Calculated properties

hexagonal ordered In0.25Al0.75S in P63mc by MACE-MPA-0+D3(BJ) (machine-learned potential) → lowest zone-centre optic mode frequency (negative when imaginary) 14.39 cm-1
CdBeS2 in Pna21, F on S's site, site 4a at 0.05 0.6 0.66 by r2SCAN with HSE06 band edges (remark: further charges may be stable) → E(+/-) - E_VBM 2.32 eV, E_CBM - E(+/-) 1.28 eV
tetragonal Sn2SrBa2O7 in I4/mmm by DFT-HSE06 → theoretical minimum direct band gap 4.23 eV, bandgap calculated with spin–orbit coupling (SOC) 3.82 eV, theoretical E_g^dir (with SOC) 4.16 eV
tetragonal La4SiTe3 in I4/mmm by r2SCAN+rVV10 → bulk elastic modulus 60 GPa
monoclinic Ni2Co3 in C2/m by DFT-PBEsol → bulk elastic modulus 239 GPa
Bi2PdF8 in C2/m by DFT-HSE06 → theoretical minimum direct band gap 3.83 eV
monoclinic Ag2MgC2O6 in C2/m by DFT-r2SCAN → m_e* along b 0.41 m0, electron effective mass in a direction tilted 10 degrees from the a axis 0.50 m0, effective mass of electrons at an angle of 10° to the normal of the ab plane 0.76 m0
trigonal HfZnTeO6 in P-31c by DFT-r2SCAN → conduction-band density-of-states effective mass 0.41 m0, effective density of states in the conduction band at 300 K 6.6e+18 cm⁻³, energy distance from the lowest conduction band to the next 0.72 eV, hole effective mass 4.6 m0, m_dh* 15 m0, effective valence band density of states (300 K) 1.5e+21 cm⁻³
ZrGe in Cmcm by DFT-r2SCAN → density ρ 7.25 g/cm3, formation energy with respect to competing phases 12 meV atom⁻¹, cohesion energy 5.65 eV atom⁻¹, electronic DOS g(E_F) 0.29 per eV per atom
orthorhombic In2Au2Sr in Pnma by DFT-r2SCAN → elastic constant C44 27.8 GPa, elastic constant C55 17.1 GPa, elastic constant C66 17.3 GPa
rhombohedral NaTeO3 in R3, gap: G0W0 by the Bethe-Salpeter equation (on r2SCAN's bands) → lowest singlet exciton binding energy from the Bethe–Salpeter equation 0.237 eV, energy of the first bright exciton relative to the lowest singlet 0.000 meV, energy difference ΔE between the first non-dark singlet state and the lowest singlet state 0.000 meV, total oscillator strength f_tot of the first bright exciton 2.67 per nm³, first bright exciton's oscillator strength in its most strongly absorbed polarisation 4.0 per nm³, E(S_1) − E(T_1) 115.0 meV
Rb2KBiF6 in Fm-3m, electrons by r2SCAN+SOC (remark: The electrons are so heavy that they may hop rather than move in bands, which the calculation assumes) → maximum S²σ/τ at 300 K 14 ×10¹⁰ W/(m K² s), maximum S²σ/τ at 600 K 12 ×10¹⁰ W/(m K² s), maximum S²σ/τ at 900 K 9.1 ×10¹⁰ W/(m K² s)
orthorhombic Ga2CaS4 in Fddd by DFT-r2SCAN → number of 4s electrons per gallium atom in filled states 0.9, gallium 4s band centre (filled states only, valence band top at zero) -7.15 eV, number of 4p electrons per gallium atom in filled states 1.7, number of 3p electrons per sulfur atom in filled states 4.8, sulfur 3p band centre (filled states only, valence band top at zero) -1.99 eV
monoclinic C8H13NO6 in P21 by r2SCAN+rVV10 shifted to the HSE06 gap → refractive index at 589 nm at 15° to the c axis 1.61, index of refraction at 21° to the a-axis for a wavelength of 589 nm 1.65, index of refraction along b at a wavelength of 589 nm 1.68
hexagonal W5N6 in P63/mcm, (10-12) surface plane by DFT-r2SCAN → surface energy γ 2.8 J/m^2
triclinic HgB4O6F2 in P-1 by r2SCAN shifted to the HSE06 gap → lowest photon energy with direct absorption coefficient α_dir ≥ 1 μm⁻¹ 5.16 eV, theoretical offset of the absorption onset above the band gap 0.20 eV, lowest photon energy with direct absorption coefficient α_dir ≥ 10 μm⁻¹ 5.77 eV, absorption coefficient at 589 nm from direct transitions 0.00 per μm, ideal PCE at 0.5 μm absorber thickness (direct transitions only) 0.0 %